Calculated properties

At the r2SCAN level, tetragonal Sc2NiZn (P4/mmm, No. 123) shows a formation energy of -0.41 eV/atom. At the r2SCAN+rVV10 level, orthorhombic K3Co2Se3F (Amm2, No. 38) shows a formation energy of -1.05 eV/atom. According to r2SCAN, BaY4Zn5 (P4/mmm) has a formation energy of -0.32 eV/atom. According to r2SCAN+rVV10, rhombohedral SrSn3Se4 (R-3m, No. 166) has a formation energy of -0.89 eV/atom.